According to r²SCAN, V_{Sc}^× in Sc4Pd3Cu in P4/mmm, No. 123 has a change of the net moment by a vacancy of 0.00 μB. According to r²SCAN+rVV10, Ba2MgZrSe5 in Cmc21 has an energy above hull of 38 meV/atom, a cohesive energy of 4.78 eV/atom and a density of 5.10 g/cm³. At the strained cells' stresses (r²SCAN) level, La(CN2)Cl in P21/m shows a longitudinal modulus, as AMSET was given it of 134 GPa. At the r²SCAN level, RaFeO3 in R3m, No. 160 shows a mean field temperature of 855 K and a Curie Weiss temperature of -666 K. According to r²SCAN+rVV10, Mn3RuGaSb5 in C2/m, No. 12 has a density of 7.56 g/cm³, an energy above competing phases of 111 meV/atom, a cohesive energy of 3.56 eV/atom and a states at Fermi level of 0.39 per eV per atom. According to r²SCAN, WVC2 in Pmm2, No. 25 has a density of 10.91 g/cm³, a mean distance to the nearest neighbour of 2.148 Å, a lattice constant a of 2.761 Å, a lattice constant b of 2.870 Å, a lattice constant c of 4.968 Å and a mean distance from the V site to its 6 nearest neighbours of 2.143 Å. At the r²SCAN level, MgTiSb2O8 in Immm, No. 71 shows a formation energy of -2.3 eV per atom. At the HSE level, V on W's site in Ba2SrWO6 in R-3 shows a transition level above valence band (+2/+1) of 0.73 eV, a transition level below conduction band (+2/+1) of 3.71 eV, a transition level above valence band (+1/-1) of 1.72 eV, a transition level below conduction band (+1/-1) of 2.72 eV, a transition level above valence band (-1/-2) of 3.20 eV and a transition level below conduction band (-1/-2) of 1.24 eV.